{"compound": "baddeleyite-type HfO2", "system": "hydrogen at an interstitial site next to substitutional magnesium on the hafnium site", "method": "DFT-r2SCAN", "remark": "the host may rearrange around Mg_Hf–H_i(+1)", "E_b (Mg_Hf⁰ + H_i⁺ -> (Mg_Hf-H_i)⁺, energy released on pairing) [eV]": 0.45}
{"compound": "orthorhombic Al2 In2 Rh1 Sr1", "space_group": "Pmma, orthorhombic", "method": "DFT-r2SCAN", "ħω_p (intraband, unscreened) [eV]": 3.65, "smallest principal value of unscreened ħω_p [eV]": 3.01, "first (lowest) plasmon energy [eV]": 13.10, "absorptance averaged over the solar spectrum in the opaque limit [%]": 45, "luminous transmittance of a 10 nm thick film [%]": 14, "spectral width of the hyperbolic regime [eV]": 0.00}
{"compound": "L10 NbIr(100) on top of cubic BP(110)", "method": "r2SCAN+rVV10 with HSE06 band edges", "remark": "this method failed a lab check: a barrier's change between two metals on one substrate", "Schottky barrier to the conduction band [eV]": 1.32, "Schottky barrier to the valence band [eV]": 0.63}
{"compound": "C10H11NO3S", "space_group": "P-1", "method": "r2SCAN+rVV10", "N-site V_zz [×10²¹ V/m²]": -10.9, "N quadrupolar asymmetry parameter η_Q": 0.15, "magnitude of e²qQ/h at the N site [MHz]": 5.41, "highest-frequency N NQR line [MHz]": 4.26, "S-site V_zz [×10²¹ V/m²]": 4.67, "S quadrupolar asymmetry parameter η_Q": 0.35}